Computed values

LaMoN3 (space group Ama2) was studied in r²SCAN, where its unit cell volume (Z = 4) equals 325.4 Å³ and its volume per atom equals 16.27 Å³.
ferroelectric LiNbO3 (space group R3c) was studied in SevenNet-l3i5 (machine-learned potential), where its unit cell volume (hexagonal axes) equals 333.5 Å³, its number of formula units Z equals 6 and its volume per atom equals 11.12 Å³.
Within HSE, tetragonal Li₂O (space group P4₂/mnm, tetragonal) is found to have a unit cell volume of 55.66 Å³ and a number of atoms in the cell of 6.
orthorhombic Sr₃Sn₂O₇ (space group Cmcm, orthorhombic) was studied in r²SCAN, where its unit cell volume equals 685.2 Å³, its number of formula units Z equals 4 and its volume per atom equals 14.27 Å³.
monoclinic Pd₄Cu₃In₂ (space group C2/m, monoclinic) was studied in HSEsol, where its unit cell volume (18 atoms) equals 262.9 Å³ and its volume per atom equals 14.61 Å³.
Within GGA-PBEsol, hexagonal ZrMn₆GaSi₅ (space group P6̄m2, hexagonal) is found to have a unit cell volume (Z = 1) of 164.2 Å³ and a volume per atom of 12.63 Å³.
Within r2SCAN+U, monoclinic NaMnVF₇ (space group Cc, monoclinic) is found to have a unit cell volume of 611.6 Å³, a number of formula units Z of 4 and a volume per atom of 15.29 Å³.
Within r²SCAN, hexagonal TmAlO₃ (space group P6₃/mmc, hexagonal) is found to have a unit cell volume of 113.1 Å³ and a number of atoms in the cell of 10.
monoclinic IrNi₃Si₄ (space group Pm, monoclinic) was studied in r2SCAN+rVV10, where its unit cell volume (8 atoms) equals 100.0 Å³.
Within r²SCAN, ThNi2Si2C (space group I4/mmm) is found to have a unit cell volume (Z = 2) of 173.6 Å³.
Within GGA-PBEsol, Zr4B2SnGe (space group P-6m2) is found to have a unit cell volume of 144.5 Å³ and a number of formula units Z of 1.
Within GGA-PBE, cubic NiMnF₆ (space group Fm3̄m, cubic) is found to have a unit cell volume (Z = 4) of 442.9 Å³.
tetragonal Sc₅Ir₄Ga (space group P4/mmm, tetragonal) was studied in GGA-PBEsol, where its unit cell volume (Z = 1) equals 166.0 Å³.
rhombohedral B₆P (space group R3̄m, rhombohedral) was studied in r²SCAN, where its unit cell volume (hexagonal axes, Z = 6) equals 366.2 Å³.
Within r²SCAN, rhombohedral Bi₂ScAlO₆ (space group R3, rhombohedral) is found to have a unit cell volume (hexagonal axes, 30 atoms) of 372.8 Å³ and a volume per atom of 12.43 Å³.
hexagonal SrCdGe (space group P6₃/mmc, hexagonal) was studied in r²SCAN, where its unit cell volume equals 163.1 Å³ and its number of atoms in the cell equals 6.
TaRh (space group P4/nmm) was studied in PET-OMAD-S (machine-learned potential), where its unit cell volume (Z = 2) equals 63.15 Å³.
Within r²SCAN, scheelite-type KOsO₄ is found to have a unit cell volume of 407.5 Å³ and a number of formula units Z of 4.
Sr2MgWO6 (space group Fm-3m) was studied in GGA-PBE, where its unit cell volume equals 513.9 Å³ and its number of formula units Z equals 4.
Within r2SCAN+rVV10, Y3NTe3 (space group P21/c) is found to have a unit cell volume of 786.5 Å³ and a number of formula units Z of 4.
Within r2SCAN+rVV10, tetragonal Rb₄CaBiI₃ (space group P4/nmm, tetragonal) is found to have a unit cell volume (18 atoms) of 853.7 Å³ and a volume per atom of 47.43 Å³.
Pd2FePt3Co2Ni2 (space group I4mm) was studied in GGA-PBEsol, where its unit cell volume (40 atoms) equals 514.6 Å³ and its volume per atom equals 12.86 Å³.
Within LAK, tetragonal TaNbMo₃ (space group I4mm, tetragonal) is found to have a unit cell volume (Z = 2) of 172.8 Å³.
SrCaHf2O6 (space group Pmc21) was studied in r²SCAN, where its unit cell volume equals 263.8 Å³, its number of formula units Z equals 2 and its volume per atom equals 13.19 Å³.
orthorhombic Ba₂Sr₃Ca (space group Amm2, orthorhombic) was studied in HSE, where its unit cell volume equals 702.6 Å³ and its number of formula units Z equals 2.
Within HSE06+D3(BJ), trigonal Er₂CCl₂ (space group P3̄m1, trigonal) is found to have a unit cell volume of 102.4 Å³ and a number of formula units Z of 1.
rhombohedral Ru₂Rh₂Co₃ (space group R3m, rhombohedral) was studied in r²SCAN, where its unit cell volume (hexagonal axes) equals 267.2 Å³ and its number of atoms in the cell equals 21.
Within r2SCAN+U+rVV10, monoclinic Cu₂V₂O₇ (space group C2, monoclinic) is found to have a unit cell volume (Z = 4) of 561.9 Å³ and a volume per atom of 12.77 Å³.
Within SevenNet-0 (machine-learned potential), MgCNi3 (space group Pm-3m) is found to have a unit cell volume (5 atoms) of 55.36 Å³.
Within rev-vdW-DF2, monoclinic HfTaSe₄ (space group C2/m, monoclinic) is found to have a unit cell volume (12 atoms) of 277.8 Å³ and a volume per atom of 23.15 Å³.
Within GGA-PBEsol, tetragonal LaIr₂Si₂ (space group I4/mmm, tetragonal) is found to have a unit cell volume (10 atoms) of 172.4 Å³.
Within r2SCAN+U, CaMoF6 (space group R-3) is found to have a unit cell volume (hexagonal axes, 24 atoms) of 391.2 Å³.